DFT results

compound & symmetry & system & functional & remark & result \\
\hline
RhPdZnAl & P4mm & neutral Rh-site vacancy, Rh-rich conditions & r2SCAN & - & energy of formation 1.93 eV \\
LiNbO3-type ZnGeO3 & R3c & at 3 GPa & TASK & - & harmonic mean of the directional hole effective masses 2.074 m_e \\
W$_4$Ir$_5$Zn & P4/mmm & - & r2SCAN & - & N(E$_F$) with SOC 0.42 per eV per atom; atomisation energy per atom including spin-orbit effects 6.68 eV atom⁻¹ \\
NaBaHgBi & F-43m & +1.5% biaxial strain in the (111) plane & HSE06 & doubtful & harmonic mean of the directional hole effective masses 0.810 m_e \\
monoclinic Ga$_2$O$_3$ & - & C substituting for O next to S substituting for O & PBE0 & the host may rearrange around C_O(+2) & binding energy for (C$_\text{O}$–S$_\text{O}$)$^{2+}$ from C$_\text{O}^{2+}$ + S$_\text{O}^{0}$ (energy released on pairing) 0.56 eV \\
VCo$_4$Al$_5$ & P4/mmm & neutral vanadium-site vacancy, 40-atom cell, chemical potentials of the pure elements & r2SCAN & - & energy of formation 1.64 eV \\
TlU(AsO$_4$)$_2$ & P$\bar{3}$m1 & - & r2SCAN+U & - & m$_e$* in the ab plane 1.7 m_e \\
(1 0 0)-oriented C$_{16}$H$_{12}$CoN$_6$S$_2$ surface & C2/c & half a plane of H termination above H, C, C, H, C, C, half a plane of H and C, from the bulk band edges & r2SCAN+rVV10 & - & surface electron affinity 3.06 eV \\